Compound	Space group	Functional	Isochoric heat capacity (50 K) [J/(mol K)]	Isochoric heat capacity (100 K) [J/(mol K)]	Isochoric heat capacity (200 K) [J/(mol K)]	Isochoric heat capacity (298 K) [J/(mol K)]	Isochoric heat capacity (600 K) [J/(mol K)]	Isochoric heat capacity (1000 K) [J/(mol K)]
EuSn	Cmcm	r²SCAN	30.0	43.2	48.0	49.0	49.6	49.8
SrWF6	P-1	r²SCAN+U	46.4	96.0	147.2	169.6	191.2	196.0
MgNiO3	R-3	r²SCAN+U	4.0	20.5	60.5	85.5	112.5	120.0
V3Sb2	C2/m	r²SCAN	30.0	74.5	108.0	116.5	122.5	124.0
La2ZnTi2O8	P-4m2	r²SCAN	39	112	209	256	303	316
CaZnO2	Pnma	r²SCAN	12.0	36.8	69.2	82.8	94.8	98.0
Sr3P4	Fdd2	r²SCAN+rVV10	46.9	103.6	147.7	161.0	170.8	173.6
Cr(SeO3)F	P-1	r²SCAN+U	15.6	46.2	89.4	112.2	137.4	145.2
Pm2O3	Ia-3	r²SCAN	19.0	47.5	87.0	104.0	119.0	122.5
Ba2CuWO6	I4/mmm	r²SCAN	46	104	171	203	235	244
Ba2Co(AsO4)2	P-1	r²SCAN+U	64	133	209	250	299	315
AgBi2O4	P4/ncc	r²SCAN	43.4	79.8	126.0	147.7	166.6	171.5
SnP2Se3S3	R3	r²SCAN+rVV10	63.9	121.5	175.5	197.1	216.9	221.4
BaCa2Se3	P-3m1	r²SCAN+rVV10	56.4	109.8	138.0	144.0	148.2	149.4
Mg2ZnSe2S	Cmc21	r²SCAN	39.6	82.8	124.2	136.8	146.4	148.2
Cu2HgSnS4	Pmn21	r²SCAN	67.2	120.0	168.8	184.0	195.2	198.4
Ba2GeO4	P21/c	r²SCAN	44.1	85.4	123.9	143.5	164.5	170.8
MgInAlSe4	I-4	r²SCAN+rVV10	58.1	105.7	147.7	161.0	170.8	173.6
Sr2TiRuO6	I4/m	r²SCAN	34	90	165	201	235	244
KBaPO4	Pnma	r²SCAN	37.1	75.6	109.2	128.8	156.8	167.3
ZrSi64	P-43m	r²SCAN	150	500	1040	1300	1528	1586
Sr3Al2Ge2	Immm	r²SCAN	65.8	121.1	156.1	165.2	172.2	173.6
Ac2BiIrO8	P-1	r²SCAN	55	113	197	240	282	293
ZnRh2Se4	Fd-3m	r²SCAN	39.9	103.6	150.5	163.1	171.5	173.6